Formula  Symmetry  Case  Theory  Result  lab value
WC-type molybdenum monocarbide  -  -1.5% uniaxial strain parallel to [112̄0]  GGA-PBEsol  electron-phonon coupling constant λ 0.175; electrons' mean free path at 300 K 23.63 nm  unstrained MoC (phase not stated): electron–phonon coupling constant 0.67
D022 titanium trialuminide  -  -  rev-vdW-DF2  volume 15.9 Å³ per atom  -
K2PdTe  Cmcm  -  r²SCAN  density 4.14 g/cm³; cohesive energy 2.84 eV/atom  -
ZnSe (zinc monoselenide)  -  -  GGA-PBEsol  bulk modulus 66 GPa  bulk modulus 62 GPa (zincblende, ultrasonic)